r2SCAN+rVV10 predicts that CaRu2As2 in I4/mmm has a unit cell volume (10 atoms) of 178.6 Å³.
GGA-PBEsol gives VMo8 in I4/mmm a cell volume V (18 atoms) of 271.0 Å³.
r²SCAN predicts that AcBiTe in Pnma has a cell volume V (Z = 4) of 431.0 Å³ and a volume per atom of 35.92 Å³.
PBE+U predicts that CsV₄O₈ in Cm has a cell volume V of 319.8 Å³, a number of formula units Z of 2 and a volume per atom of 12.30 Å³.
CHGNet 0.3.0+D3(BJ) (machine-learned potential) predicts that SiBr₄ in I4̄3m has a unit-cell volume of 365.2 Å³ and a number of formula units Z of 2.
r²SCAN predicts that FrNb₃O₈ in Cmcm has a conventional cell volume of 802.6 Å³, a number of formula units Z of 4 and a volume per atom of 16.72 Å³.
r²SCAN gives PrSbTe in P4/nmm (remark: doubtful: the cell isn't fully relaxed) a unit cell volume (6 atoms) of 179.3 Å³.
GGA-PBEsol predicts that Sn₃Ge₃Si₆N₁₆ in P1 has a unit cell volume of 344.7 Å³ and a number of atoms in the cell of 28.
MACE-MPA-0+D3(BJ) (machine-learned potential) predicts that RbO in Immm has a unit cell volume (8 atoms) of 178.6 Å³.
r²SCAN gives InGa₂AlP₂As₂ in Cm a unit cell volume of 365.3 Å³ and a number of formula units Z of 2.
MACE-MPA-0 (machine-learned potential) predicts that NbMoN2 in P-3m1 has a unit cell volume of 41.83 Å³ and a number of atoms in the cell of 4.
r²SCAN gives Gd₂Pd₂Pb in P4/mbm a cell volume (Z = 2) of 228.9 Å³.